{"compound": "CaAg2Si2", "space_group": "Fmmm, orthorhombic", "method": "HSE06 hybrid DFT", "conventional cell volume (20 atoms) [Å³]": 384.8}
{"compound": "Pb2NiN2", "space_group": "I4/mmm", "method": "DFT (PBEsol)", "unit cell volume [Å³]": 167.4, "number of atoms in the cell": 10, "volume per atom [Å³]": 16.74}
{"compound": "LaMgAs", "space_group": "P4/nmm, tetragonal", "method": "r2SCAN meta-GGA", "unit-cell volume (Z = 2) [Å³]": 163.3, "volume per atom [Å³]": 27.22}
{"compound": "Mo2Al", "space_group": "P-3m1, trigonal", "method": "DFT-LDA", "conventional cell volume (Z = 1) [Å³]": 44.46}